## zinc-blende GaP
SevenNet-l3i5 (machine-learned potential) results
unit cell volume (8 atoms): 166.9 Å³
volume per atom: 20.86 Å³

## Li4Fe3F12 [P1]
r2SCAN+U results
unit cell volume (Z = 1): 208.4 Å³
volume per atom: 10.97 Å³

## PuIr2B2C [I4/mmm]
r2SCAN meta-GGA results
unit cell volume: 151.1 Å³
number of atoms in the cell: 12

## KLiTcF6 [P-31c]
r2SCAN meta-GGA results
unit cell volume (18 atoms): 276.3 Å³

## Ba2Ga2O5 [Imma]
MACE-MPA-0 (machine-learned potential) results
unit cell volume (36 atoms): 545.6 Å³

## IrPtCu2Al4 [P3m1]
SOGGA results
unit cell volume (8 atoms): 115.2 Å³

## Cs4PtAu2 [I-42d]
r2SCAN meta-GGA results
unit cell volume (28 atoms): 1175 Å³

## ZrTi3N4 [Cmmm]
DFT (PBE) results
unit cell volume (32 atoms): 330.6 Å³
volume per atom: 10.33 Å³